First-principles data

Within PBE, Ba3W2O8 (R-3m) is found to have a volume of the conventional unit cell (hexagonal axes, Z = 3) of 696.9 Å³.
Within HSE06+D3, Sc3BO6 (Cmc2_1) is found to have a volume of the conventional unit cell of 392.4 Å³, a number of atoms in the cell of 40 and a volume per atom of 9.810 Å³.
Within PBEsol, TiNi4Al5 (P4/mmm) is found to have a volume of the conventional unit cell of 125.2 Å³ and a number of atoms in the cell of 10.
Within r²SCAN, Li4MnH6 (Im-3m) is found to have a volume of the conventional unit cell (Z = 2) of 199.5 Å³.
Within r²SCAN, TaNbMo12 (R-3) is found to have a volume of the conventional unit cell (hexagonal axes) of 668.9 Å³ and a number of formula units Z of 3.
Within CHGNet 0.3.0 (machine-learned potential), Ba2FeTaO6 (barium iron tantalate) (P4/mmm) (remark: not the ground state) is found to have a volume of the conventional unit cell of 139.0 Å³, a number of formula units Z of 1 and a volume per atom of 13.90 Å³.
zinc-blende AlAs (F-43m) was studied in r2SCANh, where its volume of the conventional unit cell (8 atoms) equals 182.3 Å³ and its volume per atom equals 22.79 Å³.
Ag2CuSn (Pmmn) was studied in r²SCAN, where its volume of the conventional unit cell (8 atoms) equals 138.5 Å³.
ZrGeTe (P4/nmm) was studied in PBE, where its volume of the conventional unit cell (6 atoms) equals 132.3 Å³.
YbBiO4 (I41/amd) was studied in PBEsol, where its volume of the conventional unit cell (24 atoms) equals 354.3 Å³.
Within EAM (force field), TiAg4 (Immm) is found to have a volume of the conventional unit cell (Z = 2) of 173.2 Å³.
Cs2TiBr4Cl2 (C2/m) was studied in r2SCAN+rVV10, where its volume of the conventional unit cell equals 567.9 Å³ and its number of atoms in the cell equals 18.
Rb2In2Br3F3 (R3m) was studied in LDA, where its volume of the conventional unit cell (hexagonal axes) equals 746.3 Å³ and its number of formula units Z equals 3.
Within r2SCAN+rVV10, Tl5Te3 (I4/mcm) is found to have a volume of the conventional unit cell (Z = 4) of 1015 Å³ and a volume per atom of 31.71 Å³.
InAl2P2Sb (Imm2) was studied in PBEsol, where its volume of the conventional unit cell (Z = 2) equals 295.0 Å³ and its volume per atom equals 24.59 Å³.
Within PBE, BaMoRe2As3 (Pm) is found to have a volume of the conventional unit cell (14 atoms) of 316.8 Å³.